First-principles data

compound & symmetry & case & method & calculated band gap [eV] \\
\hline
BNbO4 & I4_1/amd, no. 141 & - & DD-RSH-CAM with spin-orbit coupling & 5.04 \\
Fe3MnN4 & I-42m, no. 121 & - & HSE06 hybrid DFT & 0.00 \\
BaH2P2O6·2H2O & C2221 & - & r2SCAN meta-GGA & 6.06 \\
Cs2KGaAs2 & Ibam & - & HSE06 hybrid DFT & 1.45 \\
C12H18O7 & P-1, no. 2 & - & r²SCAN+rVV10 & 4.16 \\
CuGa2LiTe4 & I-4, no. 82 & - & DD-r²SCANH with spin-orbit coupling & 1.64 \\
C4H4O2 & P2_1, no. 4 & ε_biax = +2% in the (001) plane & evGW@r²SCAN & 8.02 \\
AuBiCsNa & Ama2, no. 40 & - & evGW0@PBEsol & 0.95 \\